compound & space group & observed & method & isochoric heat capacity (50 K) [J/(mol K)] & isochoric heat capacity (100 K) [J/(mol K)] & isochoric heat capacity (200 K) [J/(mol K)] & isochoric heat capacity (298 K) [J/(mol K)] & isochoric heat capacity (600 K) [J/(mol K)] & isochoric heat capacity (1000 K) [J/(mol K)] \\
\hline
InBiSe2 & R3m & - & r²SCAN+rVV10 & 60.8 & 86.4 & 96.0 & 98.0 & 99.2 & 99.6 \\
Bi2CaO6 & P-31m & - & r2SCAN meta-GGA & 33.3 & 78.3 & 144.0 & 178.2 & 210.6 & 219.6 \\
thortveitite (Sc2Si2O7) & C2/m & - & r2SCAN meta-GGA & 15 & 60 & 135 & 182 & 240 & 261 \\
Ga5Ba6O & R-3c & - & r2SCAN meta-GGA & 163 & 246 & 283 & 292 & 298 & 299 \\
PbAgNaBr4 & Imma & - & r²SCAN+rVV10 & 103.6 & 147.7 & 166.6 & 170.8 & 173.6 & 174.3 \\
Ga2CdCl8 & C2/m & - & r²SCAN+rVV10 & 106 & 175 & 233 & 253 & 268 & 273 \\
ZnTe & P6_422 & ZnTe (sphalerite, F-43m): heat capacity 51 J/(mol K) (298 K) & r²SCAN+rVV10 & 22.6 & 38.4 & 46.4 & 48.2 & 49.4 & 49.8 \\
Mn5Sr6O15 & R32 & - & r²SCAN+U & 96 & 234 & 416 & 512 & 608 & 632 \\
ZrSiS & P4/nmm & - & r2SCAN meta-GGA & 6.6 & 29.1 & 56.4 & 65.4 & 72.3 & 73.8 \\
ordered Cd0.5Zn0.5Te0.75Se0.25 & C2 & - & r²SCAN+rVV10 & 22.6 & 38.0 & 46.4 & 48.2 & 49.4 & 49.8 \\
Sr2SbH & P4/nmm & - & r²SCAN+rVV10 & 38.8 & 62.0 & 73.6 & 80.4 & 92.4 & 96.8 \\
ordered Ba0.25Sr0.25Ca0.5Se & P2/m & - & r²SCAN+rVV10 & 19.4 & 37.2 & 46.2 & 48.2 & 49.4 & 49.8 \\